Calculated properties

Ge1 In1 Pd5 (space group No. 123) by r2SCAN -> plasma energy 5.33 eV, √⟨v_F²⟩ 7.98 ×10⁵ m/s, product of electrical resistivity ρ and carrier mean free path λ 14.5 ×10⁻¹⁶ Ω m², smallest principal plasma frequency 5.20 eV, largest principal plasma frequency 5.60 eV, best-axis ρλ 12.6 ×10⁻¹⁶ Ω m²
As1 Ba5 Sn2 (space group No. 140) by r2SCAN -> plasma energy 0.33 eV, √⟨v_F²⟩ 2.68 ×10⁵ m/s, smallest principal plasma frequency 0.23 eV, largest principal plasma frequency 0.46 eV, best-axis ρλ 891 ×10⁻¹⁶ Ω m², current spin polarization 95 %
Al3 Ba1 Si1 (space group No. 107) by r2SCAN -> plasma energy 4.28 eV, √⟨v_F²⟩ 7.02 ×10⁵ m/s, product of electrical resistivity ρ and carrier mean free path λ 20.6 ×10⁻¹⁶ Ω m², smallest principal plasma frequency 2.65 eV, largest principal plasma frequency 4.89 eV, best-axis ρλ 16.6 ×10⁻¹⁶ Ω m²
Au4 Ba3 Zn2 (space group No. 12) by r2SCAN -> plasma energy 3.92 eV, √⟨v_F²⟩ 4.81 ×10⁵ m/s, product of electrical resistivity ρ and carrier mean free path λ 17.7 ×10⁻¹⁶ Ω m², smallest principal plasma frequency 3.36 eV, largest principal plasma frequency 4.25 eV, best-axis ρλ 16.0 ×10⁻¹⁶ Ω m²
Ce3 Pb5 Sn2 (space group No. 65) by r2SCAN -> plasma energy 3.26 eV, √⟨v_F²⟩ 4.58 ×10⁵ m/s, product of electrical resistivity ρ and carrier mean free path λ 23.3 ×10⁻¹⁶ Ω m², smallest principal plasma frequency 2.72 eV, largest principal plasma frequency 3.71 eV, best-axis ρλ 19.0 ×10⁻¹⁶ Ω m²
In1 Sr2 Zn7 (space group No. 115) by r2SCAN -> plasma energy 5.63 eV, √⟨v_F²⟩ 7.51 ×10⁵ m/s, product of electrical resistivity ρ and carrier mean free path λ 12.2 ×10⁻¹⁶ Ω m², smallest principal plasma frequency 4.79 eV, largest principal plasma frequency 6.01 eV, best-axis ρλ 10.4 ×10⁻¹⁶ Ω m²
In1 Ru6 V5 (space group No. 71) by r2SCAN -> plasma energy 3.04 eV, √⟨v_F²⟩ 2.41 ×10⁵ m/s, product of electrical resistivity ρ and carrier mean free path λ 14.2 ×10⁻¹⁶ Ω m², smallest principal plasma frequency 2.57 eV, largest principal plasma frequency 3.40 eV, best-axis ρλ 11.2 ×10⁻¹⁶ Ω m²
Y3Fe (space group Pnma) by r2SCAN -> plasma energy 1.16 eV, √⟨v_F²⟩ 1.25 ×10⁵ m/s, product of electrical resistivity ρ and carrier mean free path λ 49.9 ×10⁻¹⁶ Ω m², smallest principal plasma frequency 1.08 eV, largest principal plasma frequency 1.26 eV, best-axis ρλ 41.3 ×10⁻¹⁶ Ω m²